Compound & Symmetry & Case & Functional & Remark & Result \\
\hline
CeNaP$_{2}$Se$_{6}$ & No. 14 & - & r2SCAN+rVV10 & - & hull distance 0.0 meV atom⁻¹; cohesive energy 3.80 eV/atom; mass per unit volume 4.60 g/cm³ \\
In$_{6}$Ti$_{5}$Sc & No. 71 & - & r2SCAN meta-GGA & - & Fermi-level DOS projected onto Sc 3d orbitals (per eV per Sc atom) 0.31; Fermi-level DOS projected onto Ti 3d orbitals (per eV per Ti atom) 0.74; Fermi-level DOS projected onto In 5s orbitals (per eV per In atom) 0.008; Fermi-level DOS projected onto In 5p orbitals (per eV per In atom) 0.090 \\
NiDySb$_{2}$(101) surface & No. 129 & outermost layer Sb, subsurface NiSb & r2SCAN meta-GGA & - & direction-averaged surface stress (tensile positive) 1.8 N/m \\
orthorhombic tridymite (silica) & No. 20 & +1.8% shear, axes [001] and [100] & r2SCAN meta-GGA & doubtful & harmonic mean of the directional hole effective masses 2.728 m_e \\
CrCo5 & P-62m & - & DFT (PBEsol) & doubtful & min. optical phonon freq. at Γ (imag. as negative) 201.5 cm⁻¹ \\
PrLiGe$_{2}$ & No. 62 & - & r2SCAN meta-GGA & - & average QTAIM charge of Li 0.85 e; average QTAIM charge of Pr 1.45 e; average QTAIM charge of Ge -1.15 e \\
Si(001) contacted by NiSi, with Ba segregated at the interface & - & - & r2SCAN meta-GGA & - & interfacial energy σ 1.13 J m-2 \\
In$_{2}$Ti$_{7}$ScC$_{4}$P$_{2}$ & No. 39 & distant pair & r2SCAN+SOC & - & electronic DOS in a window of about ±0.4 eV centered on the Fermi energy 0.476 states/eV per atom \\